Compound; Symmetry; Functional; Result
IrNiFe2Ag3; Cm; r2SCAN; volume of the unit cell (Z = 2) 205.6 Å³
GeS3Sr; Pm-3m; PBEsol; volume of the conventional unit cell (Z = 1) 107.4 Å³